DFT results

| formula | symmetry | method | V$_{zz}$(B) [×10²¹ V/m²] | boron electric field gradient (EFG) asymmetry parameter | magnitude of the B quadrupole coupling constant [MHz] | position of the highest-frequency peak in the boron NQR spectrum [MHz] |
|---|---|---|---|---|---|---|
| Ag$_{2}$(BF$_{4}$)F$_{2}$ | Pmc2$_{1}$ | r2SCAN | -0.35 | 0.65 | 0.344 | 0.184 |